DFT results

1. B2 LuIr (Pm-3m): revPBE conventional cell volume (Z = 1) 38.60 Å³, volume per atom 19.30 Å³
2. TlBi(CO3)2 (C2/c): DFT-r2SCAN conventional cell volume 582.8 Å³, number of formula units Z 4, volume per atom 14.57 Å³
3. Ga4P3As (Amm2): GFN1-xTB (tight binding) conventional cell volume 365.2 Å³, number of formula units Z 2
4. SrPd2ZnAl (I-4m2, tetragonal): rSCAN conventional cell volume (Z = 2) 200.0 Å³, volume per atom 20.00 Å³
5. Mg2CdO3 (Immm, orthorhombic): OFR2 conventional cell volume (12 atoms) 127.9 Å³
6. Y3RuSn3Ge2 (P-62m, hexagonal): r²SCAN+SOC conventional cell volume (9 atoms) 201.8 Å³
7. FeRuPt4 (Cmmm): BEEF-vdW conventional cell volume (Z = 2) 180.6 Å³
8. LiZrSe2 (P-3m1, trigonal): DFT-HSE06 conventional cell volume 79.58 Å³, number of formula units Z 1
9. Ir2Co5 (R-3m, rhombohedral): PET-OMat-S (machine-learned potential) conventional cell volume (hexagonal axes, Z = 3) 257.4 Å³
10. Co2Ni2GeSi3 (Pm): PET-OMat-S (machine-learned potential) conventional cell volume 98.81 Å³, number of formula units Z 1
11. In2Ga5N7 (R3m): MACE-MPA-0+D3(BJ) (machine-learned potential) conventional cell volume (hexagonal axes, 42 atoms) 528.3 Å³, volume per atom 12.58 Å³
12. 3C-BaRuO3: DFT-PBE conventional cell volume 66.03 Å³, number of formula units Z 1, volume per atom 13.21 Å³
13. Na4TaO4Cl (C2/c, monoclinic): DFT-PBE conventional cell volume (Z = 4) 635.2 Å³, volume per atom 15.88 Å³
14. Ca2GdAs2 (R-3m, rhombohedral): DFT-r2SCAN conventional cell volume (hexagonal axes) 482.8 Å³, number of formula units Z 3
15. Hf2Zr2C (P-3m1, trigonal): HSE12s conventional cell volume (5 atoms) 96.77 Å³
16. Zn2GeSiAs4 (P222_1, orthorhombic): r²SCAN+rVV10 conventional cell volume 348.0 Å³, number of formula units Z 2